Simulation summary

Ti3IrN (space group No. 74) | DFT-r2SCAN | distance to the convex hull 0.0 meV per atom | cohesive energy E_c 6.50 eV/atom | DOS at E_F 0.34 per eV per atom | unenhanced Sommerfeld coefficient γ 4.05 mJ/(mol K²) | density ρ 8.56 g/cm³ | heat of formation with spin-orbit effects included -1.311 eV/atom
NbCo4Cu (space group No. 216) | DFT-r2SCAN | distance to the convex hull 62 meV per atom | cohesive energy E_c 4.85 eV/atom | DOS at E_F 1.06 per eV per atom | unenhanced Sommerfeld coefficient γ 15.00 mJ/(mol K²) | density ρ 8.93 g/cm³
AgAlSi3O8 (space group No. 2) | DFT-r2SCAN | heat capacity at constant volume (50 K) 43 J/(mol K) | heat capacity at constant volume (100 K) 88 J/(mol K) | heat capacity at constant volume (200 K) 159 J/(mol K) | heat capacity at constant volume (298 K) 207 J/(mol K) | heat capacity at constant volume (600 K) 277 J/(mol K) | heat capacity at constant volume (1000 K) 306 J/(mol K)
BaLaRh2In4 (space group No. 38) | DFT-r2SCAN | distance to the convex hull 33 meV per atom | cohesive energy E_c 3.97 eV/atom | DOS at E_F 0.37 per eV per atom | unenhanced Sommerfeld coefficient γ 6.96 mJ/(mol K²) | density ρ 8.04 g/cm³
Sr2IrAl (space group R3m) | r²SCAN+rVV10 | distance to the convex hull 58 meV per atom | cohesive energy E_c 4.26 eV/atom | DOS at E_F 0.62 per eV per atom | unenhanced Sommerfeld coefficient γ 5.80 mJ/(mol K²) | density ρ 5.02 g/cm³ | heat of formation with spin-orbit effects included -0.434 eV/atom
CaRhP (space group No. 194), constrained to the CaAuP lattice | PBEsol+DMFT | electronic specific heat coefficient C_el/T 5.565 mJ/(mol K²)
K2NaInP2 (space group No. 72) | r²SCAN+rVV10 | lattice vibrational entropy at 50 K 25.8 J/(mol K) | lattice vibrational entropy at 100 K 78.0 J/(mol K) | lattice vibrational entropy at 200 K 160.2 J/(mol K) | lattice vibrational entropy at 298 K 214.8 J/(mol K) | lattice vibrational entropy at 600 K 316.8 J/(mol K) | lattice vibrational entropy at 1000 K 392.4 J/(mol K)
Ag4CdGe2S7 (space group No. 9) | r²SCAN+rVV10, harmonic, at constant volume | constant-volume heat capacity at 298 K (r2SCAN, harmonic approximation) 319 J/(mol K)
W2Rh5Pt (space group No. 38) | DFT-r2SCAN | distance to the convex hull 6 meV per atom | cohesive energy E_c 6.38 eV/atom | DOS at E_F 0.78 per eV per atom | unenhanced Sommerfeld coefficient γ 14.72 mJ/(mol K²) | density ρ 15.71 g/cm³ | heat of formation with spin-orbit effects included -0.272 eV/atom
SrP3 (space group C2/m) | DFT-r2SCAN | lattice vibrational entropy at 50 K 11.2 J/(mol K) | lattice vibrational entropy at 100 K 35.6 J/(mol K) | lattice vibrational entropy at 200 K 80.0 J/(mol K) | lattice vibrational entropy at 298 K 112.8 J/(mol K) | lattice vibrational entropy at 600 K 178.0 J/(mol K) | lattice vibrational entropy at 1000 K 227.6 J/(mol K)
fcc Cu | PET-OMAD-S (machine-learned potential) | directionally averaged linear coefficient of thermal expansion (CTE) at room temperature 15.72 ppm/°C | macroscopic Grüneisen parameter at room temperature 2.081 | C_p(300 K) 24.19 J/(mol K) | entropy at 298.15 K 31.84 J/(mol K); vs experimental value: linear thermal expansion coefficient 16.7 10⁻⁶/K (fcc, 293 K), Grüneisen parameter 2 (fcc), heat capacity 24.5 J/(mol K) (300 K), standard entropy 33.15 J/(mol K) (native copper, 298 K)
Fe2CrCSn (space group P4/mmm), -3% uniaxial strain along [001] | PBEsol+DMFT | electronic specific heat coefficient C_el/T 85.75 mJ/(mol K²)
YbUPo4 (space group Imm2) | r²SCAN+rVV10 | cohesive energy E_c 3.86 eV/atom | DOS at E_F 0.91 per eV per atom | unenhanced Sommerfeld coefficient γ 12.90 mJ/(mol K²) | density ρ 10.36 g/cm³
ScCoRuSi (space group No. 216) | DFT-r2SCAN | distance to the convex hull 99 meV per atom | cohesive energy E_c 5.56 eV/atom | DOS at E_F 0.06 per eV per atom | unenhanced Sommerfeld coefficient γ 0.56 mJ/(mol K²) | density ρ 7.37 g/cm³
V3NP (space group No. 140) | PBEsol+DMFT | electronic specific heat coefficient C_el/T 18.225 mJ/(mol K²)
Y6Bi3TeSe2 (space group No. 12) | r²SCAN+rVV10 | distance to the convex hull 41 meV per atom | cohesive energy E_c 4.96 eV/atom | DOS at E_F 0.43 per eV per atom | unenhanced Sommerfeld coefficient γ 12.0 mJ/(mol K²) | density ρ 7.10 g/cm³ | heat of formation with spin-orbit effects included -1.477 eV/atom